{"formula": "CaLa6Mg5", "sg": "Cmmm", "xc": "r2SCAN meta-GGA", "plasma frequency [eV]": 2.18, "rms Fermi velocity [×10⁵ m/s]": 2.37, "resistivity times mean free path [×10⁻¹⁶ Ω m²]": 26.1, "lowest plasma frequency [eV]": 1.81, "highest plasma frequency [eV]": 2.43, "resistivity times mean free path along best axis [×10⁻¹⁶ Ω m²]": 22.6}
{"formula": "TiWSi", "sg": "Pnma", "xc": "r2SCAN meta-GGA", "plasma frequency [eV]": 3.26, "rms Fermi velocity [×10⁵ m/s]": 3.85, "resistivity times mean free path [×10⁻¹⁶ Ω m²]": 19.0, "lowest plasma frequency [eV]": 2.78, "highest plasma frequency [eV]": 3.66, "resistivity times mean free path along best axis [×10⁻¹⁶ Ω m²]": 15.2}
{"formula": "Ca2AgGe2", "sg": "C2/m", "xc": "r2SCAN meta-GGA", "plasma frequency [eV]": 3.14, "rms Fermi velocity [×10⁵ m/s]": 5.17, "resistivity times mean free path [×10⁻¹⁶ Ω m²]": 26.8, "lowest plasma frequency [eV]": 2.17, "highest plasma frequency [eV]": 3.86, "resistivity times mean free path along best axis [×10⁻¹⁶ Ω m²]": 19.1}
{"formula": "Ba2SrIn2Bi4", "sg": "C2/m", "xc": "r²SCAN+rVV10", "plasma frequency [eV]": 2.90, "rms Fermi velocity [×10⁵ m/s]": 7.70, "resistivity times mean free path [×10⁻¹⁶ Ω m²]": 46.8, "lowest plasma frequency [eV]": 0.76, "highest plasma frequency [eV]": 3.58, "resistivity times mean free path along best axis [×10⁻¹⁶ Ω m²]": 29.8}
{"formula": "Cr6RhIr5", "sg": "Immm", "xc": "r2SCAN meta-GGA", "plasma frequency [eV]": 4.57, "rms Fermi velocity [×10⁵ m/s]": 2.90, "resistivity times mean free path [×10⁻¹⁶ Ω m²]": 7.86, "lowest plasma frequency [eV]": 4.38, "highest plasma frequency [eV]": 4.81, "resistivity times mean free path along best axis [×10⁻¹⁶ Ω m²]": 7.33}
{"formula": "ordered Hf0.5Zr0.125Ti0.375", "sg": "Pmm2", "xc": "r2SCAN meta-GGA", "plasma frequency [eV]": 2.62, "rms Fermi velocity [×10⁵ m/s]": 2.41, "resistivity times mean free path [×10⁻¹⁶ Ω m²]": 18.8, "lowest plasma frequency [eV]": 2.44, "highest plasma frequency [eV]": 2.94, "resistivity times mean free path along best axis [×10⁻¹⁶ Ω m²]": 15.7}
{"formula": "Ni2Pd4Pt3", "sg": "C2/m", "xc": "r2SCAN meta-GGA", "plasma frequency [eV]": 4.83, "rms Fermi velocity [×10⁵ m/s]": 3.80, "resistivity times mean free path [×10⁻¹⁶ Ω m²]": 9.63, "lowest plasma frequency [eV]": 3.96, "highest plasma frequency [eV]": 5.33, "resistivity times mean free path along best axis [×10⁻¹⁶ Ω m²]": 8.09}
{"formula": "Ti2CuIn", "sg": "P4/mmm", "xc": "r2SCAN meta-GGA", "plasma frequency [eV]": 3.97, "rms Fermi velocity [×10⁵ m/s]": 4.12, "resistivity times mean free path [×10⁻¹⁶ Ω m²]": 14.0, "lowest plasma frequency [eV]": 2.87, "highest plasma frequency [eV]": 4.42, "resistivity times mean free path along best axis [×10⁻¹⁶ Ω m²]": 11.2}
{"formula": "Y2Pd3Ga5", "sg": "Ibam", "xc": "r2SCAN meta-GGA", "plasma frequency [eV]": 2.86, "rms Fermi velocity [×10⁵ m/s]": 3.47, "resistivity times mean free path [×10⁻¹⁶ Ω m²]": 23.1, "lowest plasma frequency [eV]": 2.53, "highest plasma frequency [eV]": 3.37, "resistivity times mean free path along best axis [×10⁻¹⁶ Ω m²]": 16.9}
{"formula": "KNb4O6", "sg": "P4/mmm", "xc": "r2SCAN meta-GGA", "plasma frequency [eV]": 3.49, "rms Fermi velocity [×10⁵ m/s]": 4.84, "resistivity times mean free path [×10⁻¹⁶ Ω m²]": 20.0, "lowest plasma frequency [eV]": 3.48, "highest plasma frequency [eV]": 3.52, "resistivity times mean free path along best axis [×10⁻¹⁶ Ω m²]": 19.6}
{"formula": "SrAgZn11", "sg": "C2/m", "xc": "r2SCAN meta-GGA", "plasma frequency [eV]": 5.85, "rms Fermi velocity [×10⁵ m/s]": 7.89, "resistivity times mean free path [×10⁻¹⁶ Ω m²]": 12.4, "lowest plasma frequency [eV]": 5.02, "highest plasma frequency [eV]": 6.88, "resistivity times mean free path along best axis [×10⁻¹⁶ Ω m²]": 10.2}
{"formula": "SrPd4Si12", "sg": "Im-3", "xc": "r2SCAN meta-GGA", "plasma frequency [eV]": 3.88, "rms Fermi velocity [×10⁵ m/s]": 4.58, "resistivity times mean free path [×10⁻¹⁶ Ω m²]": 16.0}
{"formula": "Ba3Zn5", "sg": "C2/m", "xc": "r2SCAN meta-GGA", "plasma frequency [eV]": 1.96, "rms Fermi velocity [×10⁵ m/s]": 2.80, "resistivity times mean free path [×10⁻¹⁶ Ω m²]": 38.6, "lowest plasma frequency [eV]": 1.47, "highest plasma frequency [eV]": 2.58, "resistivity times mean free path along best axis [×10⁻¹⁶ Ω m²]": 24.8}
{"formula": "YCu2Sn2", "sg": "P21/m", "xc": "r2SCAN meta-GGA", "plasma frequency [eV]": 4.67, "rms Fermi velocity [×10⁵ m/s]": 7.63, "resistivity times mean free path [×10⁻¹⁶ Ω m²]": 17.8, "lowest plasma frequency [eV]": 4.09, "highest plasma frequency [eV]": 5.12, "resistivity times mean free path along best axis [×10⁻¹⁶ Ω m²]": 15.2}
{"formula": "Ba3Pd2Ag2Zn4", "sg": "P-3m1", "xc": "r2SCAN meta-GGA", "plasma frequency [eV]": 3.81, "rms Fermi velocity [×10⁵ m/s]": 6.31, "resistivity times mean free path [×10⁻¹⁶ Ω m²]": 23.1, "lowest plasma frequency [eV]": 2.80, "highest plasma frequency [eV]": 4.23, "resistivity times mean free path along best axis [×10⁻¹⁶ Ω m²]": 18.7}
{"formula": "Au2GaSb", "sg": "R3m", "xc": "r2SCAN meta-GGA", "plasma frequency [eV]": 7.05, "rms Fermi velocity [×10⁵ m/s]": 10.8, "resistivity times mean free path [×10⁻¹⁶ Ω m²]": 11.1, "lowest plasma frequency [eV]": 6.64, "highest plasma frequency [eV]": 7.25, "resistivity times mean free path along best axis [×10⁻¹⁶ Ω m²]": 10.6}